[HSE06 hybrid DFT] CuH (P63mc), (11-20) surface, ending in CuH over CuH, from the bulk band edges: surface electron affinity = 3.49 eV
[r2SCAN+rVV10] C18H32MnN2O8P2 (P-1), (001) surface, ending in H (out of HPO) over N (out of H2N), C, H (out of C3H3), C, CH, C, C and 2 H, from the bulk band edges: surface electron affinity = 3.55 eV